DFT results

Formula; Symmetry; Theory; Result
NaV3O6; P-1, No. 2; r2SCAN+U; "energy above hull (E_hull) 51 meV per atom; crystal density 4.11 g/cm³"
BAsO3; P-1, No. 2; r2SCAN+rVV10; "energy above hull (E_hull) 59 meV per atom; E_coh per atom 5.46 eV per atom; crystal density 3.60 g/cm³"
Rb2PtAs2S6; P-3; r2SCAN+rVV10; "energy above hull (E_hull) 8 meV per atom; E_coh per atom 3.62 eV per atom; crystal density 4.32 g/cm³; E_form (SOC) -0.684 eV per atom"
ordered Li2Te0.5S0.5; P4/mmm, No. 123; r²SCAN; "energy above hull (E_hull) 45 meV per atom; E_coh per atom 3.23 eV per atom; crystal density 2.73 g/cm³; E_form (SOC) -1.304 eV per atom"
Li2Ni3F8; C2/m; r2SCAN+U; "energy above hull (E_hull) 41 meV per atom; crystal density 3.92 g/cm³"
K3NaZr2O6; C2/m, No. 12; r²SCAN; "energy above hull (E_hull) 0.0 meV per atom; E_coh per atom 5.42 eV per atom; crystal density 3.98 g/cm³"
YNbPd2Sn2; Pmn21, No. 31; r²SCAN; "energy above hull (E_hull) 30 meV per atom; E_coh per atom 4.89 eV per atom; crystal density 8.03 g/cm³; E_form (SOC) -0.677 eV per atom"
V2F7; P21, No. 4; r2SCAN+U; "energy above hull (E_hull) 66 meV per atom; crystal density 3.06 g/cm³"